First-principles data

r2SCAN+U predicts that Sn2PuTlCl8 (P-1) has a distance to the convex hull of 45 meV atom⁻¹ and a mass density of 4.13 g/cc.
r2SCAN+rVV10 predicts that AuRb3S2 (R-3c) has an Au–S nearest-neighbor distance of 2.31 angstrom and a Rb–S nearest-neighbor distance of 3.33 angstrom.
r2SCAN predicts that HfPt9Ga2 (P4/mmm) has a σ_abs/V for a small spherical nanoparticle in water at λ = 400–700 nm of 8.3 μm²/μm³ and a σ_abs/V for a small spherical nanoparticle in water at λ = 700–1350 nm of 3.3 μm²/μm³.
HSE12+SOC predicts that Y2S3 (R-3) has a calculated bandgap energy of 3.58 eV. Measurements on Y2S3 (monoclinic, P21/m) find a band gap of 2.58 eV.
r2SCAN gives a (001)-oriented Ni4GeB surface (P21/m) (no spin) an E_vac − E_F of 4.61 eV.
DD-r2SCANH predicts that the neutral point defect Kr_i in TlCdCsCl6 (P312) (27-atom cell) has a calculated max. energy gap near E_F of 5.653 eV and a calculated HOMO-LUMO gap of 5.653 eV.
r2SCAN+SOC predicts that holes in the valence band of melilite-type ZnSr2Ge2OS6 has a maximum S²σ/τ at room temperature of 16 ×10¹⁰ W/(m K² s), a maximum S²σ/τ at 600 K of 19 ×10¹⁰ W/(m K² s) and a maximum S²σ/τ at 900 K of 19 ×10¹⁰ W/(m K² s).
r2SCAN gives half-Heusler PtYbSb an absorptive part of the interband relative permittivity at 3 eV of 16 and an absorptive part of the interband relative permittivity at 5 eV of 13.
r2SCAN gives Th3P2Te (P63/mmc) a total magnetic moment per atom of 0.00 μ_B/atom.
r2SCAN+rVV10 shifted to the HSE06 gap predicts that RhAgK2Br6 (P-3m1) has a long-wavelength limit of the optical refractive index n_∞ of 1.99, an ε_∞ of 3.96, a n(589 nm) of 2.11, a Δn (long-wavelength limit) of 0.005, a birefringence value (Δn) at λ = 589 nm of 0.030 and a lowest photon energy with direct absorption coefficient α_dir ≥ 1 μm⁻¹ of 2.48 eV.
r2SCAN+rVV10 gives hexagonal Cr2AlC(0001) deposited on hexagonal C(0001) a work of separation W_sep of 1.68 J m⁻², a shortest interfacial contact distance of 2.18 angstrom and an interfacial contact potential of 0.41 eV.
HSE06+D3(BJ) gives a sheet of Ni2PTe2 (P63/mmc) (1 layer) (remark: doubtful: it includes the strain energy of another functional's geometry) a formation energy per atom of -0.21 eV per atom.
r2SCAN+U+rVV10 predicts that MnFr2I6 (Fm-3m) has a density of states at the Fermi level with spin-orbit coupling of 0.67 per eV per atom.
r2SCAN+rVV10 predicts that glassy Y0.91Al0.09O1.5 (remark: a learned potential made the glass) has a ρ of 4.973 g/cc, an E of 111.770 GPa, an avg. CN of cations of 5.929, an average bond length of 2.255 angstrom and a formation energy of -3.762 eV per atom.
r2SCAN gives YWN3 (Pmc21) an energy difference ΔE (non-polar reference minus polar structure) of 110 meV atom⁻¹.
r2SCAN+U predicts that CrScSr3O6 (R-3c) has a second-order elastic constant C11 of 216 GPa, a second-order elastic constant C12 of 78.4 GPa, a second-order elastic constant C13 of 52.4 GPa, a second-order elastic constant C33 of 307 GPa, a second-order elastic constant C44 of 64.7 GPa and a second-order elastic constant C14 of 8.7 GPa.